- Rh2RuScB [P4/mmm]: DFT-r2SCAN B 2p orbital occupancy per atom 2.4, centroid of the occupied B 2p PDOS (E_F = 0) -4.44 eV
- PdMnHf4 [P4/mmm]: DFT-r2SCAN modulus of the Mn atomic spin moment with SO coupling 3.80 Bohr magnetons, total m_s (with SOC) 3.64 μB per formula unit
- TlInS2-III [P63/mmc]: DFT-r2SCAN (remark: without LO-TO splitting) highest Γ-point phonon frequency 289 1/cm
- SnGa3Co4 [R-3m]: DFT-r2SCAN V_zz(Sn) 1.07 ×10²¹ V/m², (V_xx − V_yy)/V_zz at the Sn site 0.00
- La4ZnAl [C2/m]: DFT-r2SCAN La 5d orbital occupancy per atom 2.4, centroid of the occupied La 5d PDOS (E_F = 0) -1.31 eV, La 4f orbital occupancy per atom 0.1, centroid of the occupied La 4f PDOS (E_F = 0) -0.81 eV, Zn 3d orbital occupancy per atom 9.9, centroid of the occupied Zn 3d PDOS (E_F = 0) -7.21 eV
- SnAu2Y [P63/mmc]: DFT-r2SCAN Drude plasma energy ħΩ_p 4.63 eV, √⟨v_F²⟩ 6.85 ×10⁵ m/s, ρ_0λ product 16.6 ×10⁻¹⁶ Ω m², smallest principal plasma frequency 3.56 eV, Drude plasma energy (maximum over directions) 5.08 eV, resistivity scaling figure of merit ρλ for the best axis 13.8 ×10⁻¹⁶ Ω m²
- Ti2Dy2O7 [Fd-3m]: DFT-r2SCAN conduction-band density-of-states effective mass 1.7 m_0, conduction-band effective DOS at 300 K 5.6e+19 cm⁻³, spacing of the two lowest CBs 0.00 eV, effective mass of holes 1.3 m_0, hole DOS effective mass 5.3 m_0, effective density of states in the valence band at 300 K 3.1e+20 cm⁻³
- Sc2YO4 [Cmcm]: DFT-r2SCAN mean atoms-in-molecules (AIM) basin volume for Y 12.4 Å³, mean atoms-in-molecules (AIM) basin volume for Sc 8.9 Å³, mean atoms-in-molecules (AIM) basin volume for O 13.2 Å³
- AlMn2Nb2 [C2/m], double counting: fixed, bands: pbesol, kelvin: 600: PBEsol+DMFT at 600 K with a fixed double counting proportion of states on the magnetic ions at the poorer edge of the DMFT band gap, defined as 0 if the gap is absent or set by a broad band 0.00 %
- CoSrBaF6 [P-31c]: r2SCAN+U magnetic moment on the cobalt atom 2.66 Bohr magnetons
- CoB [I41/amd]: DFT-r2SCAN interband ε_2 at 0.5 eV 28, interband ε_2 at 0.75 eV 25, interband ε_2 at 1 eV 30, interband ε_2 at 1.25 eV 33, interband ε_2 at 1.5 eV 31, interband ε_2 at 2 eV 32
- a-Ge–O (33.3 at.% Ge and 66.7 at.% O), P atom occupying an O site, mean of the individual site values: DFT-HSE06 (remark: this method missed its lab check; a learned potential made the glass; only 2 of 6 sites gave a value) +1 → 0 charge transition level above the valence band top, atoms fixed in the relaxed structure of charge state +1 5.12 eV, vertical charge transition level below the CBM, charge +1 to 0 0.16 eV
- a-Hf0.92Si0.08O2: r2SCAN+rVV10 (remark: a learned potential made the glass) harmonic phonon specific heat at 100 K 0.119 J/(g K), harmonic phonon specific heat at 150 K 0.176 J/(g K), harmonic phonon specific heat at 200 K 0.221 J/(g K), harmonic phonon specific heat at 250 K 0.255 J/(g K), harmonic phonon specific heat at 300 K 0.281 J/(g K), harmonic phonon specific heat at 400 K 0.314 J/(g K)
- Au2Cs3Br7 [I4/mmm]: r2SCAN+rVV10 interband ε_2 at 3 eV 2.0, interband ε_2 at 5 eV 1.7
- BeSrPF [P4/nmm]: DFT-r2SCAN energy above hull (E_hull) 0.0 meV atom⁻¹, crystal binding energy relative to isolated atoms 4.60 eV atom⁻¹, density 3.73 g/cm³
- Ga2Ca3N4 [C2/m]: DFT-HSE06 calculated direct gap E_g^dir 2.12 eV, calculated E_gap with SO coupling 2.12 eV
- U3CaK4O12 [Im-3m], free carriers (electrons): r2SCAN + spin-orbit coupling (remark: The undoped crystal's own electrons and holes change the coefficient by 10 μV/K or more up to 10¹⁸ per cm³ at 900 K, and the second set's often at heavier doping and lower temperature too. Those values hang on the gap, and on giving electrons and holes the same relaxation time. r2SCAN usually makes a gap too narrow; The electrons are so heavy that they may hop rather than move in bands, which the calculation assumes) Seebeck coefficient at 600 K and a carrier concentration of 1e+18 cm⁻³ -844 uV/K, Seebeck coefficient at 600 K and a carrier concentration of 1e+19 cm⁻³ -646 uV/K, Seebeck coefficient at 600 K and a carrier concentration of 1e+20 cm⁻³ -448 uV/K, Seebeck coefficient at 600 K and a carrier concentration of 1e+21 cm⁻³ -252 uV/K
- CrMo3V6 [P21/m]: DFT-r2SCAN V 3d orbital occupancy per atom 3.9, centroid of the occupied V 3d PDOS (E_F = 0) -1.58 eV, Mo 4d orbital occupancy per atom 5.4, centroid of the occupied Mo 4d PDOS (E_F = 0) -2.22 eV, Cr 3d orbital occupancy per atom 5.1, centroid of the occupied Cr 3d PDOS (E_F = 0) -1.72 eV
- CrIn2F5 [P-1]: r2SCAN+U calculated electronic band gap 0.87 eV
- amorphous Zr58Pb37Ba5 oxide: r2SCAN+rVV10 (remark: a learned potential made the glass) harmonic phonon specific heat at 100 K 0.156 J/(g K), harmonic phonon specific heat at 150 K 0.219 J/(g K), harmonic phonon specific heat at 200 K 0.266 J/(g K), harmonic phonon specific heat at 250 K 0.298 J/(g K), harmonic phonon specific heat at 300 K 0.322 J/(g K), harmonic phonon specific heat at 400 K 0.350 J/(g K)
- AgIr4La8 [C2/m]: DFT-r2SCAN (remark: metallic, and in good metals electrons carry most of the heat) ratio of bulk modulus to shear modulus 3.41, longitudinal sound velocity 2.72 km/s, transverse sound velocity 1.25 km/s, Debye-averaged speed of sound 1.41 km/s, T_Debye 133 K, glass limit of κ_lat 0.29 W/mK
- BaAu2BiSb [P4/nmm]: r2SCAN+rVV10 Drude plasma energy ħΩ_p 4.18 eV, √⟨v_F²⟩ 6.92 ×10⁵ m/s, ρ_0λ product 21.1 ×10⁻¹⁶ Ω m², smallest principal plasma frequency 2.40 eV, Drude plasma energy (maximum over directions) 4.83 eV, resistivity scaling figure of merit ρλ for the best axis 16.2 ×10⁻¹⁶ Ω m²
- Pt3CoSc4 [Pmmm]: r2SCAN + spin-orbit coupling magnetocrystalline anisotropy constant 0.22 MJ/m³, magnetic anisotropy energy (MAE) 0.19 meV per magnetic atom
- K2Te4O9 [P21/c]: DFT-r2SCAN energy above hull (E_hull) 0.0 meV atom⁻¹, crystal binding energy relative to isolated atoms 3.75 eV atom⁻¹, density 4.67 g/cm³, spin-orbit-corrected formation energy per atom -1.317 eV atom⁻¹